First-principles data

Mg2CdZn5O8 (space group Cm) by r²SCAN -> unit cell volume 395.8 Å³, number of atoms in the cell 32